Calculated properties

Crystal	Space group	Theory	Result
Cu3 I6 In1	No. 162	r2SCAN+rVV10	unit cell volume (20 atoms) 622.2 Å³; volume per atom 31.11 Å³
θ-CuGa2	-	PET-OMat-S (machine-learned potential)	conventional cell volume (Z = 1) 47.42 Å³; volume per atom 15.81 Å³
Cs1 Li1 O1 S1	No. 156	r²SCAN	volume of the unit cell 205.6 Å³; number of formula units Z 2; volume per atom 25.70 Å³
K3 S15 Sc7 Zr3	No. 8	GGA-PBEsol	unit cell volume 1225 Å³; number of atoms in the cell 56
Al6 Ir1 Ni3 Pt2	No. 38	r²SCAN	cell volume V 310.3 Å³; number of atoms in the cell 24; volume per atom 12.93 Å³
2H-SnS2	-	rev-vdW-DF2	volume of the unit cell 69.27 Å³; number of formula units Z 1
stannite Cu2CdSnSe4	I-42m	r²SCAN	cell volume 393.0 Å³; number of formula units Z 2
B2 PdZn	No. 221	r²SCAN	unit cell volume (Z = 1) 27.84 Å³
Al2 Mg1 Sb2 Se4	No. 164	optB86b-vdW	cell volume V (Z = 1) 241.9 Å³
Cd1 Sr4	No. 221	WC	cell volume 231.1 Å³; number of formula units Z 1; volume per atom 46.22 Å³
zircon LuVO4	-	r2SCAN+rVV10	cell volume V 303.1 Å³; number of atoms in the cell 24; volume per atom 12.63 Å³
Fe2 Pd7	No. 12	r²SCAN	unit cell volume 260.3 Å³; number of atoms in the cell 18
Cl2 F2 K1 Ru1	No. 123	GGA-PBEsol	unit-cell volume (6 atoms) 122.6 Å³
N5 Ti4 V1	No. 71	GGA-PBEsol	unit-cell volume (Z = 2) 182.4 Å³; volume per atom 9.118 Å³
Ga4 Ge1 Si3 Te4	No. 8	rVV10	unit cell volume (24 atoms) 670.6 Å³
BeAlB	F-43m	r²SCAN	volume of the conventional unit cell 121.1 Å³; number of formula units Z 4